Q: What does DFT-r2SCAN give for Ge1 Pa1 Pt3 (P4mm, no. 99)?
A: The unit-cell volume is 92.95 Å³ and the number of formula units Z is 1.

Q: What does DFT-PBEsol give for chalcopyrite-type ZGP?
A: The unit cell volume is 316.6 Å³ and the number of atoms in the cell is 16.